Simulation summary

DFT (r2SCAN) gives V₂Fe₃Ni₄ (C2/m, No. 12) a cell volume of 206.6 Å³ and a number of atoms in the cell of 18.

DFT (r2SCAN) gives KAg2AsO4 (I-42m) a cell volume of 244.6 Å³ and a number of atoms in the cell of 16.